We ran DFT (r2SCAN) on hexagonal Y₃Mg₃Ir₂Ag (No. 189) and found that its electric field gradient Vzz at Y is 5.33 ×10²¹ V/m², its (Vxx − Vyy)/Vzz at the Y site is 0.51, its electric field gradient Vzz at Mg is -0.53 ×10²¹ V/m², its (Vxx − Vyy)/Vzz at the Mg site is 0.84, its magnitude of CQ(Mg) is 2.53 MHz and its maximum magnesium nuclear quadrupole resonance (NQR) frequency is 0.686 MHz.
We ran r²SCAN+rVV10 on monoclinic Ba₅ScS₆ (No. 12) and found that its ħω_p is 2.17 eV, its root-mean-square Fermi velocity is 4.71 ×10⁵ m/s, its ρ0 × λ is 50.9 ×10⁻¹⁶ Ω m², its lowest plasma frequency ωp is 1.87 eV, its max. plasma freq. is 2.59 eV and its ρ × λ (best axis) is 37.6 ×10⁻¹⁶ Ω m².
When monoclinic lanthanum(III) selenide (La₂Se₃) (No. 12) is calculated with PET-OMAD-S (machine-learned potential), the V/N is 34 Å^3/atom.
We ran DFT (r2SCAN) on a (210)-oriented surface of orthorhombic scandium monosilicide (ScSi) (No. 62) (Si termination above Sc) and found that its direction-averaged surface stress (tensile positive) is 1.5 N/m.
When monoclinic In₃GaAl₄SbAs₇ (No. 6) (+3.6% biaxial strain in (100), no Poisson relaxation) is calculated with hybrid DFT (HSE06), the nearest-neighbor distance averaged over all atoms is 2.564 Å, the shortest As–neighbor distance in the first coordination shell is 2.483 Å and the largest As–ligand distance in the first coordination shell is 2.694 Å.
When a (010)-oriented surface of orthorhombic tin sesquiselenide (Sn₂Se₃) (No. 62) (4.0-Å-thick slab) is calculated with HSE03, the calculated band gap is 2.6 eV.
We ran DFT (r2SCAN) on Ca3Rh2Ga9 (Immm) and found that its number of electrons in occupied 4d states per Rh atom is 8.5, its normalized first moment of the occupied Rh 4d projected density of states about EF is -2.35 eV, its number of electrons in occupied 4s states per Ga atom is 1.1, its normalized first moment of the occupied Ga 4s projected density of states about EF is -6.73 eV, its number of electrons in occupied 4p states per Ga atom is 2.4 and its normalized first moment of the occupied Ga 4p projected density of states about EF is -3.18 eV.
We ran DFT (r2SCAN) on tetragonal palladium sulfide (PdS) (No. 131) and found that its shear modulus of elasticity is 21.3 GPa, its Young's modulus is 60.0 GPa, its transverse contraction ratio is 0.41, its density ρ is 6.10 g/cm³, its bulk modulus is 103 GPa and its universal elastic anisotropy index is 4.3. Measurements on PdS (tetragonal, P42/m) find a density of 6.6 g/cm³ (298.15 K).
When tetragonal ZnH₂Cl₂ (No. 131) is calculated with r²SCAN+rVV10 (remark: At 298 K the displacement of H is too large for harmonic theory to hold), the 1D u_rms(Zn) at 0 K is 0.056 Å, the 1D u_rms(H) at 0 K is 0.259 Å and the 1D u_rms(Cl) at 0 K is 0.065 Å.
When tetragonal Sc₂Au₂Ga (No. 127) is calculated with DFT (r2SCAN), the mean Bader atomic volume of scandium is 11.0 Å³, the mean Bader atomic volume of gold is 26.4 Å³ and the mean Bader atomic volume of gallium is 22.1 Å³.
When trigonal Y₃RhCu₂ (No. 164) is calculated with DFT (r2SCAN), the 450 nm reflectance is 37 %, the 550 nm reflectance is 40 %, the 633 nm reflectance is 51 % and the 650 nm reflectance is 54 %.
We ran DFT-PBEsol on tetragonal CaAuZn₂Si (No. 107) and found that its frequency of the lowest Γ-point optical mode (negative values denote imaginary frequencies) is 83.55 cm⁻¹.
We ran DFT (r2SCAN) on monoclinic Ca₄RhZn (No. 15) and found that its average QTAIM charge of Ca is 1.16 e, its average QTAIM charge of Rh is -2.35 e and its average QTAIM charge of Zn is -2.30 e.
When glassy Si₀.₇₅Zr₀.₂₅O₀.₄₄₄N₁.₀₃₇ is calculated with DFT (r2SCAN) (remark: a learned potential made the glass), the total dielectric constant (electronic + ionic) is 11.867.
We ran HSE06 with spin-orbit coupling where it matters, at 300 K on cubic thorium(IV) nitride (Th₃N₄) (No. 220) and found that its m*_DOS,e (HSE06) is 0.99 m₀.
We ran vdW-DF3-opt2 on orthorhombic HfAl₅ (No. 65) and found that its average DOS within approximately ±0.2 eV of the Fermi level is 0.528 states/eV per atom.
We ran r²SCAN with HSE06 band edges on nitrogen incorporated on the selenium sublattice (NSe) in orthorhombic Cu₂MgSiSe₄ (No. 31) (site 2a: 0 0.7 0.34) (remark: further charges may be stable) and found that its zero-phonon line for electron capture in charge state 0 is 1.64 eV, its lattice relaxation energy for electron capture by the 0 charge state is 0.14 eV, its mean phonon energy ħω for electron capture at q = 0 is 51 meV, its classical nonradiative multiphonon (NMP) barrier for electron capture in charge state 0 is 3.97 eV, its free-to-bound emission peak (radiative electron capture, initial q = 0) is 1.50 eV and its FWHM at 300 K of the luminescence from electron capture by a centre of charge 0 is 0.23 eV.
When tetragonal ZrCoGe (No. 129) is calculated with DFT (r2SCAN), the volume-normalized absorption cross section of a small nanosphere in water (400–700 nm) is 13 μm²/μm³ and the volume-normalized absorption cross section of a small nanosphere in water (700–1350 nm) is 5.0 μm²/μm³.
When trigonal Na₂Hf(PO₄)₂ (No. 147) is calculated with DFT (r2SCAN), the mean Bader atomic volume of sodium is 9.5 Å³, the mean Bader atomic volume of hafnium is 9.9 Å³, the mean Bader atomic volume of phosphorus is 2.8 Å³ and the mean Bader atomic volume of oxygen is 16.8 Å³.
We ran DFT (r2SCAN) on hexagonal Ti₂Fe₃Ir (No. 194) and found that its unscreened intraband plasma energy is 2.57 eV, its minimum principal-axis bare plasma energy ħω_p,min is 2.28 eV, its lowest volume plasmon energy Ep is 9.72 eV, its negative of the ratio of the real to the imaginary part of the permittivity at 633 nm is 0.12, its opaque-surface solar absorptance α_sol is 39 % and its luminous transmittance of a 10 nm thick film is 19 %.
When YbBi2 (Cmcm) is calculated with r²SCAN+rVV10, the worst-axis ρ0λ is 58.4 ×10⁻¹⁶ Ω m².
We ran DFT (r2SCAN) on orthorhombic Fe₅Ga (No. 65) and found that its volume-normalized absorption cross section of a small nanosphere in water (400–700 nm) is 17 μm²/μm³ and its volume-normalized absorption cross section of a small nanosphere in water (700–1350 nm) is 5.4 μm²/μm³.
When chalcopyrite LiInTe2 (I-42d) is calculated with r²SCAN+rVV10, the conduction-band effective mass parallel to the ab plane is 0.26 m₀ and the electron effective mass along the c axis is 0.32 m₀.
When electrons in rhombohedral GaAl₃O₆ (No. 148) is calculated with r²SCAN + spin-orbit coupling, the maximum power factor per unit relaxation time (PF/τ) at 300 K is 2.6 ×10¹⁰ W/(m K² s), the maximum power factor per unit relaxation time (PF/τ) at 600 K is 7.1 ×10¹⁰ W/(m K² s) and the maximum power factor per unit relaxation time (PF/τ) at 900 K is 13 ×10¹⁰ W/(m K² s).
When orthorhombic CaIrIn₂Ga₂ (No. 51) is calculated with DFT (r2SCAN), the D(EF) with spin-orbit interaction is 0.21 per eV per atom.
We ran r²SCAN+rVV10 on magnesium fluoride (110) on Ba₂ZnBi₂(110) and found that its work of separation (WoS) is 0.57 J/m^2, its shortest nearest-neighbour distance across the interface is 2.57 Å and its interface dipole Δ is 1.06 eV.
We ran PBEsol + spin-orbit coupling on L12 MgPt₃ and found that its SC gap is 0.15 meV, its relative width of the superconducting gap distribution is 39 %, its London penetration length is 44 nm, its SC coherence length (ξ) is 380 nm, its Sommerfeld constant γ including the electron-phonon factor (1 + λ) is 15 mJ/(K² mol of formula units) and its D(EF) including both spins is 1.08 per eV per atom.
We ran DFT (r2SCAN) on LiLuOSe (P4/nmm) and found that its electric field gradient Vzz at Se is -1.48 ×10²¹ V/m² and its (Vxx − Vyy)/Vzz at the Se site is 0.00.
When monoclinic Cu₂HgSiSeTe₃ (No. 8) is calculated with DFT (r2SCAN) (remark: without LO-TO splitting), the highest Γ-point phonon frequency is 369 cm⁻¹.
We ran hybrid DFT (HSE06) on trigonal MoGe₂C₃ (No. 156) and found that its formation energy is 0.6 eV per atom.
We ran r²SCAN+rVV10 on ScPt(111) on indium monoselenide (0001) (P6₃/mmc) (remark: this method failed a lab check: work of separation) and found that its work of separation (WoS) is 1.20 J/m^2.
We ran DFT (r2SCAN) on orthorhombic Ca₂NiIrSb₂ (No. 72) and found that its mean Bader atomic volume of calcium is 14.6 Å³, its mean Bader atomic volume of nickel is 14.8 Å³, its mean Bader atomic volume of iridium is 22.9 Å³ and its mean Bader atomic volume of antimony is 33.6 Å³.